LaSe2 in P4/nmm | r2SCAN+rVV10 (remark: metallic, and in good metals electrons carry most of the heat) | B/G 2.11 | speed of longitudinal sound waves 4.39 km s⁻¹ | transverse sound velocity 2.36 km s⁻¹ | average elastic wave velocity vm 2.64 km s⁻¹ | Debye characteristic temperature 267 K | theoretical minimum κL 0.58 W/m-K
MnCu8Zn2 in P-1 | r2SCAN meta-GGA (remark: metallic, and in good metals electrons carry most of the heat) | B/G 2.74 | speed of longitudinal sound waves 4.94 km s⁻¹ | transverse sound velocity 2.45 km s⁻¹ | average elastic wave velocity vm 2.75 km s⁻¹ | Debye characteristic temperature 357 K | theoretical minimum κL 1.0 W/m-K
CrRhPdPt in P4mm | r2SCAN meta-GGA (remark: metallic, and in good metals electrons carry most of the heat) | B/G 2.05 | speed of longitudinal sound waves 5.13 km s⁻¹ | transverse sound velocity 2.79 km s⁻¹ | average elastic wave velocity vm 3.11 km s⁻¹ | Debye characteristic temperature 382 K | theoretical minimum κL 1.0 W/m-K
orthorhombic SnCaS3 in Pnma, No. 62 | r2SCAN meta-GGA | B/G 2.00 | speed of longitudinal sound waves 4.85 km s⁻¹ | transverse sound velocity 2.65 km s⁻¹ | average elastic wave velocity vm 2.96 km s⁻¹ | Debye characteristic temperature 316 K | theoretical minimum κL 0.73 W/m-K
CrNbS5 in P21/m | r2SCAN+rVV10 (remark: metallic, and in good metals electrons carry most of the heat) | B/G 1.45 | speed of longitudinal sound waves 4.61 km s⁻¹ | transverse sound velocity 2.76 km s⁻¹ | average elastic wave velocity vm 3.06 km s⁻¹ | Debye characteristic temperature 343 K | theoretical minimum κL 0.80 W/m-K
tetragonal Zn6AgNi in P4/mmm, No. 123 | r2SCAN meta-GGA (remark: metallic, and in good metals electrons carry most of the heat) | B/G 3.11 | speed of longitudinal sound waves 4.42 km s⁻¹ | transverse sound velocity 2.10 km s⁻¹ | average elastic wave velocity vm 2.36 km s⁻¹ | Debye characteristic temperature 294 K | theoretical minimum κL 0.84 W/m-K
monoclinic Au5Sc in C2/m, No. 12 | r2SCAN meta-GGA (remark: metallic, and in good metals electrons carry most of the heat) | B/G 5.25 | speed of longitudinal sound waves 3.27 km s⁻¹ | transverse sound velocity 1.28 km s⁻¹ | average elastic wave velocity vm 1.45 km s⁻¹ | Debye characteristic temperature 165 K | theoretical minimum κL 0.47 W/m-K
tetragonal AgSc2La in P4mm, No. 99 | r2SCAN meta-GGA (remark: metallic, and in good metals electrons carry most of the heat) | B/G 1.99 | speed of longitudinal sound waves 4.05 km s⁻¹ | transverse sound velocity 2.22 km s⁻¹ | average elastic wave velocity vm 2.47 km s⁻¹ | Debye characteristic temperature 249 K | theoretical minimum κL 0.54 W/m-K
pyrochlore V2Er2O7 | r2SCAN+U | B/G 2.12 | speed of longitudinal sound waves 6.93 km s⁻¹ | transverse sound velocity 3.73 km s⁻¹ | average elastic wave velocity vm 4.16 km s⁻¹ | Debye characteristic temperature 554 K | theoretical minimum κL 1.6 W/m-K
monoclinic CrAlIn2S6 in C2/c, No. 15 | r2SCAN meta-GGA | B/G 2.27 | speed of longitudinal sound waves 5.43 km s⁻¹ | transverse sound velocity 2.86 km s⁻¹ | average elastic wave velocity vm 3.20 km s⁻¹ | Debye characteristic temperature 346 K | theoretical minimum κL 0.82 W/m-K
hexagonal In6Sr3Ba2 in P-6m2, No. 187 | r2SCAN meta-GGA (remark: metallic, and in good metals electrons carry most of the heat) | B/G 1.98 | speed of longitudinal sound waves 3.08 km s⁻¹ | transverse sound velocity 1.69 km s⁻¹ | average elastic wave velocity vm 1.88 km s⁻¹ | Debye characteristic temperature 172 K | theoretical minimum κL 0.34 W/m-K
cubic PdIrSc2 in Fm-3m, No. 225 | r2SCAN meta-GGA (remark: metallic, and in good metals electrons carry most of the heat) | B/G 3.07 | speed of longitudinal sound waves 4.77 km s⁻¹ | transverse sound velocity 2.28 km s⁻¹ | average elastic wave velocity vm 2.56 km s⁻¹ | Debye characteristic temperature 295 K | theoretical minimum κL 0.78 W/m-K
Y3Cu4Ge2Si2 in Immm | r2SCAN meta-GGA (remark: metallic, and in good metals electrons carry most of the heat) | B/G 1.40 | speed of longitudinal sound waves 5.82 km s⁻¹ | transverse sound velocity 3.52 km s⁻¹ | average elastic wave velocity vm 3.89 km s⁻¹ | Debye characteristic temperature 450 K | theoretical minimum κL 1.1 W/m-K
HfZr2 in Cmcm | r2SCAN meta-GGA (remark: metallic, and in good metals electrons carry most of the heat) | B/G 2.10 | speed of longitudinal sound waves 4.36 km s⁻¹ | transverse sound velocity 2.35 km s⁻¹ | average elastic wave velocity vm 2.63 km s⁻¹ | Debye characteristic temperature 274 K | theoretical minimum κL 0.62 W/m-K
orthorhombic PdTe2Se4 in Cmmm, No. 65 | r2SCAN+rVV10 (remark: metallic, and in good metals electrons carry most of the heat) | B/G 3.53 | speed of longitudinal sound waves 3.30 km s⁻¹ | transverse sound velocity 1.49 km s⁻¹ | average elastic wave velocity vm 1.68 km s⁻¹ | Debye characteristic temperature 167 K | theoretical minimum κL 0.39 W/m-K
tetragonal BiPd7Te2 in I4/mmm, No. 139 | r2SCAN meta-GGA (remark: metallic, and in good metals electrons carry most of the heat) | B/G 6.44 | speed of longitudinal sound waves 3.73 km s⁻¹ | transverse sound velocity 1.34 km s⁻¹ | average elastic wave velocity vm 1.52 km s⁻¹ | Debye characteristic temperature 170 K | theoretical minimum κL 0.50 W/m-K